DFT results

cubic ordered PdIn0.75Ga0.25 (space group No. 229) by GGA-PBEsol => density 10.56 g/cm³, density of states at the Fermi level 0.38 per eV per atom
3R-molybdenum disulphide by vdW-DF3-opt2 => density 5.01 g/cm³ [measured: density 5.0098 g/cm³ (3R, single crystal)]
rhombohedral ordered Rb0.5K0.5IO3 (space group No. 146) by r²SCAN => density 3.95 g/cm³, energy relative to competing phases 46 meV atom⁻¹, energy of cohesion 3.07 eV per atom
LaSbSe (space group P4/nmm) by rev-vdW-DF2 => density 6.75 g/cm³, energy relative to competing phases -105 meV atom⁻¹, density of states at the Fermi level 0.08 per eV per atom
Li2Se (space group Pnma) by r²SCAN+D4 => density 3.11 g/cm³ [measured: Li2Se (Fm-3m): density 2.91 g/cm³]
orthorhombic lithium lanthanum oxide (LiLaO2) (space group No. 29) by r²SCAN => density 5.70 g/cm³, energy of cohesion 5.78 eV per atom
CoO2 (space group Pnma) by r²SCAN+rVV10 => density 5.62 g/cm³, energy relative to competing phases 27 meV atom⁻¹, energy of cohesion 4.72 eV per atom, density of states at the Fermi level 0.08 per eV per atom
hexagonal YGa2 intermetallic (space group No. 191) by r²SCAN => density 6.07 g/cm³, energy relative to competing phases -63 meV atom⁻¹, energy of cohesion 4.04 eV per atom, density of states at the Fermi level 0.36 per eV per atom
monoclinic silver mercury vanadium oxide (AgHgVO4) (space group No. 5) by GGA-PBE => density 6.68 g/cm³, energy relative to competing phases 34 meV atom⁻¹, energy of cohesion 4.21 eV per atom
orthorhombic titanium tantalum hydride (TiTaH3) (space group No. 65) by r²SCAN => density 9.07 g/cm³, energy of cohesion 4.27 eV per atom, density of states at the Fermi level 0.194 per eV per atom
rhombohedral lithium praseodymium zinc antimonide (Li4PrZnSb3) (space group No. 160) by r²SCAN => density 4.83 g/cm³, energy relative to competing phases 26 meV atom⁻¹
orthorhombic bromine monofluoride (space group No. 36) by r²SCAN+rVV10 => density 3.74 g/cm³, energy relative to competing phases 171 meV atom⁻¹, energy of cohesion 1.65 eV per atom
tetragonal potassium magnesium phosphate (space group No. 82) by r²SCAN => density 2.42 g/cm³, energy of cohesion 5.15 eV per atom
triclinic mercury tin bromide (Hg2SnBr6) (space group No. 2) by r²SCAN+rVV10 => density 6.21 g/cm³, energy relative to competing phases 44 meV atom⁻¹, energy of cohesion 2.13 eV per atom
Ga5As2PS3 (space group Pmm2) by r²SCAN => density 4.23 g/cm³, energy relative to competing phases 17 meV atom⁻¹, energy of cohesion 3.54 eV per atom
trigonal Br2 Cl1 Li3 (space group No. 164) by r²SCAN => density 3.10 g/cm³, energy relative to competing phases 14 meV atom⁻¹, energy of cohesion 3.29 eV per atom
rhombohedral indium monosulfide (space group No. 160) by r²SCAN+rVV10 => density 4.63 g/cm³, energy relative to competing phases 14 meV atom⁻¹, energy of cohesion 3.55 eV per atom [measured: InS (Pnnm): density 5.18 g/cm³]
tetragonal As1 Mn1 Sb1 Sr1 (space group No. 139) by r²SCAN => density 5.48 g/cm³, energy of cohesion 3.49 eV per atom, density of states at the Fermi level 0.123 per eV per atom
rhombohedral copper indium diselenide (space group No. 166) by GGA-PBEsol => density 5.350 g/cm³, average nearest-neighbor distance 2.361 Å, unit cell dimension a 4.049 Å, c-axis lattice parameter 22.05 Å, average distance from the Se site to its first coordination shell 2.232 Å [measured: CuInSe2 (chalcopyrite, I-42d): density 5.77 g/cm³]
orthorhombic LiZn2Al intermetallic (space group No. 59) by r²SCAN => density 4.75 g/cm³, energy relative to competing phases 0 meV atom⁻¹, energy of cohesion 2.19 eV per atom, density of states at the Fermi level 0.16 per eV per atom
K3Sb7 (space group R3m) by r²SCAN+rVV10 => density 4.28 g/cm³, energy relative to competing phases 53 meV atom⁻¹, energy of cohesion 2.53 eV per atom
hexagonal TiIrBe intermetallic (space group No. 189) by GGA-PBE => density 10.91 g/cm³, energy relative to competing phases -125 meV atom⁻¹, energy of cohesion 6.23 eV per atom, density of states at the Fermi level 0.22 per eV per atom
tetragonal bismuth cobalt manganese oxide (Bi4Co3MnO12) (space group No. 99) by r²SCAN => density 8.13 g/cm³, energy relative to competing phases 80 meV atom⁻¹, energy of cohesion 4.37 eV per atom, density of states at the Fermi level 0.12 per eV per atom
hexagonal lanthanum beryllium germanide (LaBeGe) (space group No. 187) by r²SCAN => density 5.84 g/cm³, density of states at the Fermi level 0.369 per eV per atom